First-principles data

compound	space group	method	result
hexagonal Ba₃V₂Se₃S₄	P6₃	r2SCAN+rVV10 and PBEsol+U	largest shear thickness coupling k2 3.2 %; largest clamped film e31f 0.45 C/m²; largest harvesting figure 1.3 GPa
Ba4Bi2O	I4mm	r2SCAN+rVV10 and r2SCAN	mean longitudinal polar phonon 19 meV